Task: estimate the r2SCAN+U result for the (1̄ 1 3) surface plane of N₄SnSr₄ [P1̄, No. 2].
Answer: E_surf 0.8 J/m^2

Task: estimate the r2SCAN result for the (118) surface of Ta3Tc [P4/nmm].
Answer: E_surf 3.2 J/m^2

Task: estimate the r2SCAN result for the (1 5 0) surface plane of InLa₂O [Cmcm, No. 63].
Answer: E_surf 0.7 J/m^2

Task: estimate the r2SCAN result for the (0 1 0) surface plane of MnB₄ (manganese tetraboride) [Pnnm, No. 58] (outermost layer B, subsurface B and Mn).
Answer: E_surf 3.2 J/m^2

Task: estimate the HISS result for the (0 1 0) surface plane of Br₂Li₅N [Immm, No. 71] (12.0 Å thick) (remark: doubtful: it includes the strain energy of another functional's geometry).
Answer: E_surf 0.4 J/m^2

Task: estimate the r2SCAN result for the (10-12) surface of YHg2 [P6/mmm].
Answer: E_surf 0.9 J/m^2

Q: What does r2SCAN+U give for the (101̄1) surface plane of Mn₄O₅Zn [P6₃mc, No. 186] (remark: may be polar)?
A: The E_surf is 1.1 J/m^2.

Task: estimate the r2SCAN result for the (3 1 0) surface plane of Ag₇Al₃ [C2/m, No. 12].
Answer: E_surf 1.0 J/m^2